We ran r2SCAN on NiPd2Sn4 (C2/m) and found that its average Bader volume per Ni atom is 14.4 Å^3, its average Bader volume per Pd atom is 20.3 Å^3 and its average Bader volume per Sn atom is 21.6 Å^3.

We ran r2SCAN+rVV10 on C5H8IN3 (P21/c) and found that its average Bader volume per C atom is 9.0 Å^3, its average Bader volume per H atom is 5.3 Å^3, its average Bader volume per N atom is 14.9 Å^3 and its average Bader volume per I atom is 54.3 Å^3.

When FrLiI2 (P4/nmm) is calculated with r2SCAN+rVV10, the average Bader volume per Fr atom is 45.7 Å^3, the average Bader volume per Li atom is 4.2 Å^3 and the average Bader volume per I atom is 56.4 Å^3.

When Pt1 Zn2 (Cmcm) is calculated with r2SCAN, the average Bader volume per Pt atom is 19.4 Å^3 and the average Bader volume per Zn atom is 11.4 Å^3.